Computed values

When Al₂ZnS₄ in No. 164 is calculated with Boltzmann equation in r2SCAN+rVV10, the mean width of the phonons, as a share of their frequency, in r2SCAN with dispersion forces at 300 K is 8.5 %.